LiAu₃ in Pm-3m, No. 221 by DFT-r2SCAN => density 15.23 g/cm³, cohesion energy 3.33 eV/atom, N(EF) 0.29 per eV per atom